With r2SCAN meta-GGA, we obtain for TaNb (Pm-3m) a unit cell volume of 36.10 Å³, a number of formula units Z of 1 and a volume per atom of 18.05 Å³.

With r2SCAN meta-GGA, we obtain for Nb10ZnAl4 (P2/m) a unit cell volume (Z = 2) of 509.1 Å³ and a volume per atom of 16.97 Å³.

With r2SCAN meta-GGA, we obtain for ordered BaHf0.5Ti0.5O3 (Pmm2) a unit cell volume (10 atoms) of 138.3 Å³.

Calculations on InGa2Al3Sb6 (Pm) with DFT-LDA yield a unit-cell volume of 351.4 Å³, a number of formula units Z of 1 and a volume per atom of 29.28 Å³.

Calculations on ordered W1.5Mo0.5AlN3 (Cm) with DFT (PBE) yield a volume of the conventional unit cell (24 atoms) of 236.7 Å³ and a volume per atom of 9.862 Å³.

With HSE06 hybrid DFT, we obtain for Na2LiAs (P63/mmc) a conventional cell volume of 172.3 Å³ and a number of formula units Z of 2.

Calculations on lithium hydroxide (P4/nmm) with r2SCAN+rVV10 yield a volume of the unit cell (Z = 2) of 51.00 Å³ and a volume per atom of 8.500 Å³.

With r2SCAN meta-GGA, we obtain for Cs2PbF2Cl2 (I4/mmm) a volume of the unit cell (14 atoms) of 417.7 Å³.